First-principles data

We ran r²SCAN on Mg2AlNbO6 (Fm-3m) and found that its cell volume is 432.8 Å³ and its number of formula units Z is 4. We ran GGA-PBEsol on MgCoPt2 (P4/mmm, tetragonal) and found that its unit cell volume (Z = 1) is 56.64 Å³. We ran GGA-PBEsol on CaCo5 (P6/mmm, hexagonal) and found that its unit cell volume (6 atoms) is 79.61 Å³. We ran r²SCAN on Cd3ZnSe4 (C2/m, monoclinic) and found that its volume of the unit cell is 355.2 Å³ and its number of atoms in the cell is 16. We ran PET-OMAD-S (machine-learned potential) on KBeSb (P-6m2, hexagonal) and found that its conventional cell volume is 80.86 Å³, its number of atoms in the cell is 3 and its volume per atom is 26.95 Å³. We ran GGA-PBE on orthorhombic NiGe (Pnma) and found that its cell volume is 109.7 Å³ and its number of atoms in the cell is 8. We ran GGA-PBE on NaCl-type SrO and found that its unit cell volume is 140.3 Å³, its number of atoms in the cell is 8 and its volume per atom is 17.54 Å³. When SnBr4 (P-43m) is calculated with DFT-LDA, the cell volume is 159.3 Å³ and the number of formula units Z is 1. We ran HSE06+D3 on BaIn2SiS6 (P3_1, trigonal) and found that its cell volume V is 722.1 Å³ and its number of formula units Z is 3. When CoMnO4 (Pmc21) is calculated with r2SCAN+U+rVV10, the unit-cell volume (12 atoms) is 122.0 Å³ and the volume per atom is 10.17 Å³. We ran r²SCAN on YAu4Ag2 (I4/mmm, tetragonal) and found that its cell volume V (Z = 2) is 270.8 Å³. We ran DFT-LDA on Zn3WN4 (P-43m, cubic) and found that its volume of the conventional unit cell is 92.88 Å³ and its number of atoms in the cell is 8. When Lu2O3 (R3m, rhombohedral) is calculated with PBEsol+D3(BJ), the volume of the conventional unit cell (hexagonal axes, Z = 3) is 207.2 Å³. We ran PBE+D3(BJ) on Ba2HgSnH8 (P4mm, tetragonal) and found that its unit cell volume is 169.1 Å³, its number of formula units Z is 1 and its volume per atom is 14.09 Å³. When Ga3PAsSb (P3m1) is calculated with PET-OMAD-S (machine-learned potential), the cell volume (Z = 1) is 141.6 Å³. When Co3Ni7 (C2/m) is calculated with r²SCAN, the conventional cell volume (20 atoms) is 212.0 Å³. When PbSrZr2O6 (Pmm2, orthorhombic) is calculated with GGA-PBE, the unit cell volume (Z = 1) is 148.2 Å³ and the volume per atom is 14.82 Å³. When KErTe2 (R-3m, rhombohedral) is calculated with r2SCAN+rVV10, the volume of the unit cell (hexagonal axes) is 411.0 Å³ and the number of atoms in the cell is 12. When AlVO4 (P6_3mc, hexagonal) is calculated with GGA-PBEsol, the unit cell volume is 253.2 Å³ and the number of atoms in the cell is 12. We ran MACE-MPA-0 (machine-learned potential) on LaNi (P21/m) and found that its volume of the conventional unit cell (Z = 2) is 92.47 Å³ and its volume per atom is 23.12 Å³. We ran r²SCAN on KErBr4 (P2/c, monoclinic) and found that its unit-cell volume is 444.6 Å³ and its number of atoms in the cell is 12. We ran r²SCAN on Nb3ReOs2 (P-3m1, trigonal) and found that its cell volume V (6 atoms) is 96.36 Å³ and its volume per atom is 16.06 Å³. When KPO2NH (R-3, rhombohedral) is calculated with r²SCAN, the unit-cell volume (hexagonal axes, Z = 18) is 1408 Å³. When Cs2Zn3N2Se (P6/mmm, hexagonal) is calculated with GGA-PBE, the cell volume (Z = 1) is 246.9 Å³.